First-principles data

- rock-salt calcium monosulfide (Fm-3m, no. 225), at 2 GPa: PET-OMAD-S (machine-learned potential) longitudinal speed of sound in a polycrystal 6.604 km/s, transverse speed of sound in a polycrystal 3.916 km/s, elastic Debye temperature 463.3 K
- alpha-elemental tin (Fd-3m, no. 227), +1.5% biaxial strain in the (001) plane: DFT (PBEsol) longitudinal speed of sound in a polycrystal 3.478 km/s, transverse speed of sound in a polycrystal 1.945 km/s, elastic Debye temperature 196.4 K; vs experimental value: unstrained Sn (I41/amd): longitudinal speed of sound 3220 m/s (from measured elastic properties), transverse speed of sound 1.67 km/s (298 K); unstrained Sn (gray, Fd-3m): Debye temperature 210 K
- zinc-blende ZnSe (F-43m): DFT (PBEsol) longitudinal speed of sound in a polycrystal 4.412 km/s, transverse speed of sound in a polycrystal 2.312 km/s, elastic Debye temperature 273.5 K; vs experimental value: longitudinal speed of sound 4.27 km/s (298 K), transverse speed of sound 2.46 km/s, Debye temperature 278 K (sphalerite, 0 K)
- NbTaMo$_{2}$ (Cmmm, no. 65): DFT (PBEsol) longitudinal speed of sound in a polycrystal 5.393 km/s, transverse speed of sound in a polycrystal 2.611 km/s, elastic Debye temperature 344.5 K
- rock-salt LaP (Fm-3m): DFT (PBE) longitudinal speed of sound in a polycrystal 5.113 km/s, transverse speed of sound in a polycrystal 2.990 km/s, elastic Debye temperature 325.5 K
- L12 scandium trialuminide: PET-OMat-S (machine-learned potential) longitudinal speed of sound in a polycrystal 7.367 km/s, transverse speed of sound in a polycrystal 4.472 km/s, elastic Debye temperature 568.9 K
- Li$_{2}$PdO$_{2}$ (Immm, no. 71), -0.75% uniaxial strain along [010]: DFT (PBEsol) longitudinal speed of sound in a polycrystal 5.755 km/s, transverse speed of sound in a polycrystal 3.075 km/s, elastic Debye temperature 471.1 K
- Mg$_{2}$H$_{3}$F (Imma, no. 74): DFT (PBEsol) longitudinal speed of sound in a polycrystal 7.570 km/s, transverse speed of sound in a polycrystal 4.366 km/s, elastic Debye temperature 663.2 K